r²SCAN+rVV10 predicts that Cs2PaI5F in I4mm, No. 107 has a convex hull distance ΔE_hull of 48 meV per atom, a cohesive energy of 3.71 eV per atom, a mass per unit volume of 4.72 g/cc and a formation energy per atom including spin-orbit coupling of -1.854 eV per atom.
As measured, Dy3CuSnSe7 (P63) has a density of 7.1505 g/cm³ (hexagonal, calculated from lattice parameters). r2SCAN meta-GGA gives Dy3CuSnSe7 in P63 (remark: 4f levels left out) a convex hull distance ΔE_hull of 30 meV per atom, a mass per unit volume of 6.97 g/cc and a formation energy per atom including spin-orbit coupling of -1.481 eV per atom.
r2SCAN meta-GGA predicts that Rb3KOs2O8 in P-3m1, No. 164 has a convex hull distance ΔE_hull of 60 meV per atom, a cohesive energy of 4.51 eV per atom, a mass per unit volume of 4.83 g/cc and a formation energy per atom including spin-orbit coupling of -1.506 eV per atom.
r²SCAN+rVV10 gives CuPS4 in C2/c, No. 15 a convex hull distance ΔE_hull of 51 meV per atom, a cohesive energy of 3.53 eV per atom and a mass per unit volume of 2.56 g/cc.
r²SCAN+rVV10 predicts that Cs2RuBr2Cl4 in I4/mmm, No. 139 has a convex hull distance ΔE_hull of 1 meV per atom, a cohesive energy of 3.31 eV per atom and a mass per unit volume of 4.08 g/cc.
r2SCAN meta-GGA predicts that BiScGeO5 in C2/c, No. 15 has a convex hull distance ΔE_hull of 45 meV per atom, a cohesive energy of 5.34 eV per atom, a mass per unit volume of 6.36 g/cc and a formation energy per atom including spin-orbit coupling of -2.227 eV per atom.
r²SCAN+U gives ScTi2O5 in Cc, No. 9 a convex hull distance ΔE_hull of 18 meV per atom and a mass per unit volume of 4.07 g/cc.
r2SCAN meta-GGA predicts that AgPd2O3 in P-3m1 has a convex hull distance ΔE_hull of 54 meV per atom, a cohesive energy of 3.70 eV per atom and a mass per unit volume of 7.66 g/cc.
r²SCAN+rVV10 gives RbTiSe3 in P-1, No. 2 a convex hull distance ΔE_hull of 12 meV per atom, a cohesive energy of 4.04 eV per atom and a mass per unit volume of 4.22 g/cc.
r²SCAN+rVV10 gives Cs4KI5 in I4/mmm, No. 139 a convex hull distance ΔE_hull of 47 meV per atom, a cohesive energy of 2.86 eV per atom, a mass per unit volume of 3.70 g/cc and a formation energy per atom including spin-orbit coupling of -1.720 eV per atom.
r²SCAN+rVV10 predicts that CsY(SeO3)Cl2 in P21/c has a convex hull distance ΔE_hull of 3 meV per atom, a cohesive energy of 4.66 eV per atom and a mass per unit volume of 3.53 g/cc.
r²SCAN+U+rVV10 predicts that KTl2TiCl6 in P-1 has a convex hull distance ΔE_hull of 15 meV per atom, a mass per unit volume of 4.13 g/cc and a formation energy per atom including spin-orbit coupling of -1.652 eV per atom.
r2SCAN meta-GGA predicts that Rb4RuH6 in R-3c, No. 167 has a convex hull distance ΔE_hull of 40 meV per atom, a cohesive energy of 2.35 eV per atom and a mass per unit volume of 3.41 g/cc.
r²SCAN+U predicts that BaGa2UI8 in P2/m, No. 10 has a convex hull distance ΔE_hull of 124 meV per atom and a mass per unit volume of 4.49 g/cc.
r²SCAN+rVV10 gives SrIn2Cl8 in P2/c, No. 13 a convex hull distance ΔE_hull of 76 meV per atom, a cohesive energy of 3.40 eV per atom and a mass per unit volume of 3.10 g/cc.
r²SCAN+rVV10 predicts that NaLiCeSe3 in P21/m has a convex hull distance ΔE_hull of 47 meV per atom, a cohesive energy of 4.15 eV per atom and a mass per unit volume of 4.63 g/cc.